optB88-vdW predicts that cubic Y-Mg-La compound YMgLa2 (#225) has an enthalpy of formation of 0.02 eV per atom.
PBEsol gives orthorhombic Al2SiO5 (#63) an enthalpy of formation of -2.93 eV per atom. When Al2SiO5 (sillimanite, Pnma) is measured, the formation enthalpy is -2587.8 kJ/mol (298 K).
SevenNet-l3i5 (machine-learned potential) gives tetragonal K2SeF2Cl4 (#139) an enthalpy of formation of -1.50 eV per atom.
r²SCAN+rVV10 gives NaLaNiCuAs2 (P-6m2) (2 + 2 superlattice) an enthalpy of formation of -0.73 eV per atom.
PBEsol gives hexagonal KGeP (#186) an enthalpy of formation of -0.31 eV per atom.
r²SCAN+U predicts that monoclinic CrLi4AsO6 (#5) has an enthalpy of formation of -2.19 eV per atom.
r²SCAN+U gives Mn4O7F (C2) an enthalpy of formation of -1.93 eV per atom.
r2SCAN predicts that Pb2AlNbO6 (Fm-3m) has an enthalpy of formation of -2.36 eV per atom.
r2SCAN gives rhombohedral Li4SmTb3Se8 (lithium samarium terbium selenide) (#166) an enthalpy of formation of -1.96 eV per atom.
r²SCAN+rVV10 predicts that NaIn5I6 (C2/m) has an enthalpy of formation of -0.62 eV per atom.
HSE06 gives ZrPtSi (P63mc) (remark: doubtful: it includes the strain energy of another functional's geometry) an enthalpy of formation of -1.23 eV per atom.
PBEsol predicts that orthorhombic Mg3Ca3Ge2O2 (#42) has an enthalpy of formation of -1.37 eV per atom.